AgCuGeHgS4 (I-4) by DFT-r2SCAN → hole effective mass in the ab plane 0.90 mₑ, c-axis hole mass mh,c 0.81 mₑ